Calculated properties

[SevenNet-0 (machine-learned potential)] Pt2SeTe3 (C2/m) (remark: doubtful: it relaxed to a cell whose proportions differ from the given one's by over 8%): unit cell volume = 614.3 Å³, number of formula units Z = 4, volume per atom = 25.59 Å³
[CHGNet 0.3.0 (machine-learned potential)] platinum (Pt): conventional cell volume (4 atoms) = 62.87 Å³
[MACE-MPA-0+D3(BJ) (machine-learned potential)] wurtzite AlAs (P63mc): unit-cell volume = 91.60 Å³, number of atoms in the cell = 4
[r2SCAN+D3(BJ)] Zr2VS4Te2 (Cm): unit-cell volume (Z = 2) = 450.1 Å³
[PET-OMat-S (machine-learned potential)] titanium gallium carbide (Ti6Ga2C) (Fm-3m): unit cell volume (36 atoms) = 549.1 Å³, volume per atom = 15.25 Å³
[PET-OMat-S (machine-learned potential)] defect chalcopyrite ZnGa2Se4 (I-4): cell volume V (14 atoms) = 351.7 Å³, volume per atom = 25.12 Å³
[DFT (PBE)] ordered Hf0.5Ti0.5Si (P21/m): volume of the conventional unit cell = 128.9 Å³, number of atoms in the cell = 8
[DFT (PBEsol)] iron nickel germanide (FeNi2Ge) (Fm-3m): unit cell volume = 183.7 Å³, number of formula units Z = 4
[Stillinger-Weber (force field)] wurtzite zinc sulfide: cell volume = 78.99 Å³, number of atoms in the cell = 4
[r2SCAN+rVV10] HHfSeTi (P4/nmm): unit cell volume (8 atoms) = 123.0 Å³, volume per atom = 15.38 Å³
[HSE06 hybrid DFT] HfPd5 intermetallic (Cmmm): unit cell volume = 187.2 Å³, number of formula units Z = 2, volume per atom = 15.60 Å³
[PET-OMat-S (machine-learned potential)] AlB4P5 (Cm): conventional cell volume (20 atoms) = 266.2 Å³, volume per atom = 13.31 Å³